{"compound": "MnPt3O8", "space_group": "R-3m", "method": "LDA+U", "remark": "other calculations of this phase find no net moment", "total magnetic moment [μB per formula unit]": 3.0}
{"compound": "FeCu3", "space_group": "P4/mmm", "method": "DFT-r2SCAN", "net moment per formula unit [μB]": 0.00}
{"compound": "WTiC₂", "space_group": "P6₃/mmc", "method": "DFT-r2SCAN", "total spin moment per formula unit [μB]": 0.00}
{"compound": "Ni₄VY", "space_group": "F4̄3m", "method": "DFT (LDA)", "remark": "not the ground state", "magnetic moment per formula unit [μB]": 2.18}
{"compound": "SrTeBr", "space_group": "P4/nmm", "method": "r²SCAN+rVV10", "total magnetic moment per formula unit [μB]": 0.00}
{"compound": "Ca2ZnAsN", "space_group": "P4/mmm", "method": "DFT-r2SCAN", "magnetic moment [μB/formula unit]": 0.00}
{"compound": "YbMn2Sn2", "space_group": "I4/mmm", "method": "PBEsol+SOC", "remark": "not the ground state; 4f moments left out", "magnetic moment [μB/formula unit]": 4.78}
{"compound": "Heusler MnCo₂Si", "method": "DFT (LDA)", "magnetic moment per formula unit [μB]": 5.0}
{"compound": "BiSrKIBr", "space_group": "P4/nmm", "method": "r²SCAN+rVV10", "total spin moment [μB/formula unit]": 0.00}
{"compound": "WCrO6", "space_group": "P4/mmm", "method": "DFT-r2SCAN", "magnetic moment [μB per formula unit]": 0.19}
{"compound": "PbMn₂CaO₆", "space_group": "Amm2", "method": "DFT-r2SCAN", "remark": "another spin order may be lower", "total spin moment per formula unit [μB]": 6.0}
{"compound": "Bi₃GaBa₂Rb₂", "space_group": "Pm", "method": "DFT-r2SCAN", "total spin moment per formula unit [μB]": 0.00}
{"compound": "ZnLaSi", "space_group": "P6̄m2", "method": "DFT-r2SCAN", "total magnetic moment per formula unit [μB]": 0.00}
{"compound": "CsK3LaBi3S8", "space_group": "R-3m", "method": "r²SCAN+rVV10", "net magnetic moment [μB/formula unit]": 0.00}
{"compound": "monoclinic manganese metavanadate", "method": "r²SCAN+U", "remark": "the magnetic order is undecided", "total spin moment per formula unit [μB]": 5.00}
{"compound": "double perovskite NbLa₂LiO₆", "method": "DFT-r2SCAN", "total spin moment [μB per formula unit]": 0.00}
{"compound": "Ni₃Pt₂Fe₃", "space_group": "R3m", "method": "DFT-PBEsol", "remark": "another spin order may be lower", "total spin moment per formula unit [μB]": 10.38}
{"compound": "K₂B₂O₃S", "space_group": "P1", "method": "r²SCAN+rVV10", "total spin moment [μB per formula unit]": 0.00}
{"compound": "ilmenite-type MgGeO3", "space_group": "R-3", "method": "r²SCAN0", "net magnetic moment [μB per formula unit]": 0.00}
{"compound": "Bi₃SiS₆", "space_group": "Cmc2₁", "method": "r²SCAN+rVV10", "magnetic moment per formula unit [μB]": 0.00}
{"compound": "MnAgAs₂O₇", "space_group": "P2₁/c", "method": "r²SCAN+U", "remark": "the magnetic order is undecided", "magnetic moment [μB per formula unit]": 0.00}
{"compound": "PbLaBi10OSe8", "space_group": "Cm", "method": "r²SCAN+rVV10", "total magnetic moment [μB per formula unit]": 0.00}
{"compound": "La3SbTe2", "space_group": "Immm", "method": "DFT-r2SCAN", "total magnetic moment [μB/formula unit]": 0.00}
{"compound": "NiMgB", "space_group": "Pnma", "method": "DFT-PBE", "total magnetic moment [μB/formula unit]": 0.00}
{"compound": "Ti3O4", "space_group": "I4/mmm", "method": "DFT-PBEsol", "total magnetic moment [μB/formula unit]": 0.00}
{"compound": "Ag₃Pd", "space_group": "Cmmm", "method": "DFT-r2SCAN", "magnetic moment per formula unit [μB]": 0.00}
{"compound": "manganese(III) oxide", "space_group": "R3̄", "method": "vdW-DF-C09", "magnetic moment per formula unit [μB]": 0.00}
{"compound": "AuCo₈Hf₃", "space_group": "P3m1", "method": "DFT-r2SCAN", "magnetic moment [μB per formula unit]": 10.53}
{"compound": "NiMoZr₄", "space_group": "F4̄3m", "method": "DFT-r2SCAN", "total spin moment per formula unit [μB]": 0.00}
{"compound": "Ba2InSbO6", "space_group": "Fm-3m", "method": "DFT-HSE06", "total spin moment per formula unit [μB]": 0.00}
{"compound": "MoNbSe₂I₂", "space_group": "Imm2", "method": "r²SCAN+rVV10", "net moment per formula unit [μB]": 0.00}
{"compound": "V₃TiB₈", "space_group": "P6/mmm", "method": "DFT-r2SCAN", "net magnetic moment [μB/formula unit]": 0.00}